Crystal; Space group; Method; Result
N2SY4Zn; P-6m2, hexagonal; DFT-HSE06; theoretical energy gap 0.00 eV
Fe4Zn3; I4/mmm, tetragonal; DFT-r2SCAN; volume per atom 12.6 A^3/atom
Ruddlesden–Popper Ba3O7Zr2; -; DFT-r2SCAN; magnetic moment per atom 0.00 μ_B/atom
C3Ge3Sc4V2; C2/c, monoclinic; DFT-r2SCAN; "Bader volume averaged over Sc sites 10.2 Å³; Bader volume averaged over V sites 9.7 Å³; Bader volume averaged over Ge sites 23.5 Å³; Bader volume averaged over C sites 14.6 Å³"
Cs4RbCuSb2; R-3m; r2SCAN+rVV10; energy separation between the two highest valence bands 0.25 eV
Ta2Co3Si; P63/mmc; DFT-r2SCAN; "logarithmic volume derivative of the magnetic moment 18.9; bulk modulus under hydrostatic loading 263 GPa"
Hf3P4ScTi4; I4mm, tetragonal; DFT-HSE06; N(E) within ~0.4 eV of EF 0.402 states/eV per atom
B2CoO6Sc; R-3, rhombohedral; DFT-r2SCAN; volume per atom 8.9 A^3/atom